hexagonal CaNi2B in P6_222
functional: r2SCAN
color coordinate L*: 80
a* coordinate in CIELAB color space: 1
CIELAB b*: 4
C*: 4

orthorhombic Pt2Zn3 in Fdd2
functional: r2SCAN
unscreened plasma frequency: 5.29 eV
vF,rms: 7.60 ×10⁵ m/s
ρ0 × λ: 14.0 ×10⁻¹⁶ Ω m²
ħω_p,min: 4.88 eV
maximum Drude plasma frequency: 5.89 eV
resistivity scaling figure of merit ρλ for the best axis: 12.0 ×10⁻¹⁶ Ω m²

trigonal Pd2Sb3Se in P-3m1, (0001) surface
functional: r2SCAN
hydrogen adsorption energy calculated with the r²SCAN functional: 0.33 eV
oxygen adsorption energy calculated with the r²SCAN functional: 1.10 eV
r2SCAN adsorption energy of H relative to that of O: -0.77 eV

La5Ag2Si2 in Cmce
functional: r2SCAN
smallest silicon–silicon separation d_min: 2.49 Å
closest La–Si contact distance: 3.19 Å
closest La–Ag contact distance: 3.20 Å

rhombohedral CaCu4Sb2 in R-3m
functional: r2SCAN
real part ε1 of the complex permittivity for 633 nm light: 11
ε2 at 633 nm: 19

tetragonal ScPtCu2 in P4/mmm
functional: HSE06
remark: without LO-TO splitting
ω_max(Γ): 231 cm-1

rhombohedral V2AuC in R-3m
functional: PET-OMat-S (machine-learned potential)
C44: 76.38 GPa
νH: 0.294
vL (polycrystal): 5.281 km s⁻¹
speed of sound (shear waves, polycrystal): 2.853 km s⁻¹
ΘD (elastic): 407.4 K

orthorhombic MgS in Pmmn, V_S⁰ defect (site 1 of 2), 72-atom supercell, S-rich conditions
functional: r2SCAN+D4
E_f: 4.9 eV

orthorhombic LaAu3Al2 in Cmmm
functional: r2SCAN
mean atomic volume: 20 Å3/atom

tetragonal Sr2Pt4GaAs3 in P-4m2
functional: r2SCAN
bare Drude plasma energy: 4.24 eV
smallest principal value of unscreened ħω_p: 2.79 eV
lowest plasmon energy ħω_pl: 14.29 eV
quasi-static Q_LSPR (−ε1/ε2) at 633 nm: 0.24
total solar absorptance of an opaque surface: 43 %
daylight transmission at 10 nm thickness: 38 %

La2NiSnO6 in P21/c, at 600 K
functional: r2SCAN+U
phonon frequency below which 50% of the heat is carried: 51 cm-1
phonon frequency below which 90% of the heat is carried: 177 cm-1

orthorhombic ordered Zr0.8Ti0.2 in Ibam
functional: r2SCAN
average Bader volume per Zr atom: 23.1 Å³
average Bader volume per Ti atom: 18.3 Å³

triclinic AgMoF6 in P-1
functional: r2SCAN+U
shear modulus μ: 4.7 GPa
E: 12.6 GPa
transverse contraction ratio: 0.35
D_calc: 4.26 g/cm³
bulk modulus B: 13.4 GPa
universal anisotropy index A^U: 7.0

orthorhombic SeO2 in Cccm
functional: r2SCAN+rVV10
bulk elastic modulus: 20 GPa

rock-salt BaO in Fm-3m
functional: GLLB-SC
me*: 0.53 mₑ
measured: BaO (phase not stated): electron mass = 0.59 m_e (600 K, Hall mobility)

monoclinic Au4Ga2Sn5 in C2/m
functional: r2SCAN
color coordinate L*: 92
a* coordinate in CIELAB color space: 1
CIELAB b*: 1
C*: 1